First-principles data

BaScSi (P4/nmm) / r²SCAN+rVV10 / unit cell volume: 173.3 Å³ / number of atoms in the cell: 6
BiSbSe2Te (P2/m) / PET-MAD-S 1.6+D3(BJ) (machine-learned potential) / cell volume (10 atoms): 297.0 Å³